Simulation summary

| formula | space group | functional | result |
|---|---|---|---|
| Ca4Ni3CoSi8O24 | P2, No. 3 | r2SCAN+U | E_form -2.88 eV/atom |
| Ac3V2N6 | I4/mmm, No. 139 | r²SCAN | N(E_F) with SOC 0.23 per eV per atom |
| Fe5CoGa2 | Pbam, No. 55 | r²SCAN | G 71 GPa; Young modulus 185 GPa |
| ordered SnAs0.75P0.25 | P4/mmm, No. 123 | r²SCAN | average Bader charge of Sn 0.79 e; average Bader charge of As -0.74 e; average Bader charge of P -0.92 e |